Calculations on rhombohedral IrCoSr₂ (R3m, #160) with r2SCAN+SOC yield a magnetocrystalline anisotropy constant of 3.71 MJ/m³ and a MCA energy of 2.8 meV per magnetic atom.
With r2SCAN+SOC, we obtain for tetragonal Ni₁₂Cr₃W (P4/mmm, #123) a magnetocrystalline anisotropy constant of 0.38 MJ/m³, a MCA energy of 0.14 meV per magnetic atom, a magnetic anisotropy field HK of 1.7 T, a magnetic hardness parameter κ of 1.24, a BH_max limit of 62 kJ/m³ and a net spin magnetization of 0.56 T.
With r2SCAN+SOC, we obtain for orthorhombic Mn₅V₆Si (Immm, #71) a magnetocrystalline anisotropy constant of 0.034 MJ/m³, a MCA energy of 0.0031 meV per magnetic atom and a net spin magnetization of 0.05 T.
Calculations on TiFe4P2 (P42/mnm) with r2SCAN+SOC yield a magnetocrystalline anisotropy constant of 1.14 MJ/m³, a MCA energy of 0.15 meV per magnetic atom, a magnetic anisotropy field HK of 2.3 T, a magnetic hardness parameter κ of 0.97, a BH_max limit of 301 kJ/m³ and a net spin magnetization of 1.23 T.
With r2SCAN+SOC, we obtain for tetragonal InPtFeO₆ (P4₂nm, #102) a magnetocrystalline anisotropy constant of 8.04 MJ/m³ and a MCA energy of 2.6 meV per magnetic atom.
With r2SCAN+SOC, we obtain for monoclinic VCrO₄ (P2₁, #4) a magnetocrystalline anisotropy constant of 0.055 MJ/m³, a MCA energy of 0.021 meV per magnetic atom and a net spin magnetization of 0.59 T.
Calculations on hexagonal Pt₁₃Ni₂La₃ (P6/mmm, #191) with r2SCAN+SOC yield a magnetocrystalline anisotropy constant of 0.086 MJ/m³ and a MCA energy of 0.087 meV per magnetic atom.
Calculations on triclinic C₁₂H₉ClMnN₈ (P1̄, #2) with r2SCAN+SOC yield a magnetocrystalline anisotropy constant of 0.016 MJ/m³ and a MCA energy of 0.033 meV per magnetic atom.
With r2SCAN+SOC, we obtain for orthorhombic Fe₂YSi₃ (Cmcm, #63) a magnetocrystalline anisotropy constant of 0.093 MJ/m³ and a MCA energy of 0.025 meV per magnetic atom.
With r2SCAN+SOC, we obtain for cubic CuCo₆La₁₂ (Im3̄, #204) a magnetocrystalline anisotropy constant of 0.12 MJ/m³ and a MCA energy of 0.064 meV per magnetic atom.
With r2SCAN+SOC, we obtain for V2Rh3Pd (Cmmm) a magnetocrystalline anisotropy constant of 0.20 MJ/m³, a MCA energy of 0.050 meV per magnetic atom, a magnetic anisotropy field HK of 2.2 T, a magnetic hardness parameter κ of 2.22, a BH_max limit of 10 kJ/m³ and a net spin magnetization of 0.22 T.
Calculations on tetragonal Co₄La₂Ge₃P (P4mm, #99) with r2SCAN+SOC yield a magnetocrystalline anisotropy constant of -1.12 MJ/m³, a MCA energy of -0.29 meV per magnetic atom and a net spin magnetization of 0.23 T.
Calculations on orthorhombic Pd₁₄RhNi (Amm2, #38) with r2SCAN+SOC yield a magnetocrystalline anisotropy constant of 0.59 MJ/m³, a MCA energy of 0.44 meV per magnetic atom, a magnetic anisotropy field HK of 3.7 T, a magnetic hardness parameter κ of 2.15, a BH_max limit of 32 kJ/m³ and a net spin magnetization of 0.40 T.
Calculations on rhombohedral VCa₃Cl₈ (R3̄m, #166) with r2SCAN+SOC yield a magnetocrystalline anisotropy constant of 0.013 MJ/m³ and a MCA energy of 0.025 meV per magnetic atom.
With r2SCAN+SOC, we obtain for hexagonal Ni₅Mo (P6̄2m, #189) a magnetocrystalline anisotropy constant of -0.22 MJ/m³, a MCA energy of -0.030 meV per magnetic atom and a net spin magnetization of 0.13 T.
With r2SCAN+SOC, we obtain for LaMnNi3Al (P-6m2) a magnetocrystalline anisotropy constant of -0.76 MJ/m³, a MCA energy of -0.44 meV per magnetic atom and a net spin magnetization of 0.51 T.